Calculated properties

Q: What does hybrid DFT (HSE06) give for Hg6SeSTe4 (C2) (remark: doubtful: two programs disagree under PBEsol)?
A: The mean distance from Se to its 2 nearest neighbours is 2.494 Å and the mean distance from S to its 2 nearest neighbours is 2.377 Å.